First-principles data

## tetragonal Nb$_2$Hf$_2$CN$_3$ in P4/mmm
PBEsol+DMFT results
electronic heat capacity coefficient γ: 8.528 mJ/(mol K²)

## monoclinic Ti$_2$FeTe$_4$ in C2/m
PBEsol+DMFT results
electronic heat capacity coefficient γ: 30.198 mJ/(mol K²)